Computed values

Task: estimate the r2SCAN result for barium platinate (space group P63mc, No. 186) (300 K).
Answer: 50% thermal conductivity accumulation frequency at 100 nm grain size 158 cm⁻¹ and 90% thermal conductivity accumulation frequency at 100 nm grain size 307 cm⁻¹

Task: estimate the r2SCAN result for CsSmO2 (space group P63/mmc, No. 194) (600 K).
Answer: 50% thermal conductivity accumulation frequency at 100 nm grain size 78 cm⁻¹ and 90% thermal conductivity accumulation frequency at 100 nm grain size 162 cm⁻¹

Q: What does r2SCAN+rVV10 give for scandium oxide chloride (space group Pmmn, No. 59) (300 K)?
A: The 50% thermal conductivity accumulation frequency at 100 nm grain size is 143 cm⁻¹ and the 90% thermal conductivity accumulation frequency at 100 nm grain size is 418 cm⁻¹.

Task: estimate the r2SCAN+rVV10 result for Sr2ZnAs2 (space group Cmc21, No. 36) (300 K).
Answer: 50% thermal conductivity accumulation frequency at 100 nm grain size 51 cm⁻¹ and 90% thermal conductivity accumulation frequency at 100 nm grain size 142 cm⁻¹

Q: What does r2SCAN give for tantalum orthoborate (space group I41/amd, No. 141) (300 K)?
A: The 50% thermal conductivity accumulation frequency at 100 nm grain size is 129 cm⁻¹ and the 90% thermal conductivity accumulation frequency at 100 nm grain size is 339 cm⁻¹.

Q: What does r2SCAN+rVV10 give for SrCaSb (space group I4/mmm) (at 300 K)?
A: The 50% thermal conductivity accumulation frequency at 100 nm grain size is 73 cm⁻¹ and the 90% thermal conductivity accumulation frequency at 100 nm grain size is 172 cm⁻¹.

Q: What does r2SCAN give for LuCuO3 (space group Pnma) (at 600 K)?
A: The 50% thermal conductivity accumulation frequency at 100 nm grain size is 79 cm⁻¹ and the 90% thermal conductivity accumulation frequency at 100 nm grain size is 395 cm⁻¹.

Q: What does r2SCAN give for KHoP4O12 (space group C2/c, No. 15) (600 K)?
A: The 50% thermal conductivity accumulation frequency at 100 nm grain size is 72 cm⁻¹ and the 90% thermal conductivity accumulation frequency at 100 nm grain size is 805 cm⁻¹.

Q: What does r2SCAN give for CaSO4 (space group P6422) (at 300 K)?
A: The 90% thermal conductivity accumulation frequency at 100 nm grain size is 193 cm⁻¹.

Q: What does r2SCAN give for ScAs3O9 (space group Cc) (at 300 K)?
A: The 50% thermal conductivity accumulation frequency at 100 nm grain size is 44 cm⁻¹ and the 90% thermal conductivity accumulation frequency at 100 nm grain size is 212 cm⁻¹.

Task: estimate the r2SCAN+rVV10 result for In3AsS3 (space group Cm, No. 8) (600 K).
Answer: 50% thermal conductivity accumulation frequency at 100 nm grain size 39 cm⁻¹ and 90% thermal conductivity accumulation frequency at 100 nm grain size 93 cm⁻¹

Q: What does r2SCAN give for Mg2Pt3O8 (space group C2/m, No. 12) (600 K)?
A: The 50% thermal conductivity accumulation frequency at 100 nm grain size is 90 cm⁻¹ and the 90% thermal conductivity accumulation frequency at 100 nm grain size is 191 cm⁻¹.

Q: What does r2SCAN give for γ-cupric molybdate (space group P-1, No. 2) (300 K)?
A: The 50% thermal conductivity accumulation frequency at 100 nm grain size is 57 cm⁻¹ and the 90% thermal conductivity accumulation frequency at 100 nm grain size is 265 cm⁻¹.

Q: What does r2SCAN give for Gd3BiO7 (space group P-1, No. 2) (300 K)?
A: The 50% thermal conductivity accumulation frequency at 100 nm grain size is 55 cm⁻¹ and the 90% thermal conductivity accumulation frequency at 100 nm grain size is 250 cm⁻¹.

Q: What does r2SCAN+U give for Bi3CoO7 (space group Ama2, No. 40) (600 K)?
A: The 50% thermal conductivity accumulation frequency at 100 nm grain size is 46 cm⁻¹ and the 90% thermal conductivity accumulation frequency at 100 nm grain size is 247 cm⁻¹.

Q: What does r2SCAN give for MgIn2N2 (space group R-3m, No. 166) (300 K)?
A: The 50% thermal conductivity accumulation frequency at 100 nm grain size is 101 cm⁻¹ and the 90% thermal conductivity accumulation frequency at 100 nm grain size is 170 cm⁻¹.

Task: estimate the r2SCAN+U result for CuCr3(PO4)4 (space group Pm, No. 6) (300 K).
Answer: 50% thermal conductivity accumulation frequency at 100 nm grain size 99 cm⁻¹ and 90% thermal conductivity accumulation frequency at 100 nm grain size 197 cm⁻¹

Q: What does r2SCAN+rVV10 give for BaZnCl4 (space group Pnna) (at 300 K)?
A: The 50% thermal conductivity accumulation frequency at 100 nm grain size is 30 cm⁻¹ and the 90% thermal conductivity accumulation frequency at 100 nm grain size is 103 cm⁻¹.

Q: What does r2SCAN+rVV10 give for ordered SnSe0.5S1.5 (space group Cm, No. 8) (600 K)?
A: The 50% thermal conductivity accumulation frequency at 100 nm grain size is 58 cm⁻¹ and the 90% thermal conductivity accumulation frequency at 100 nm grain size is 122 cm⁻¹.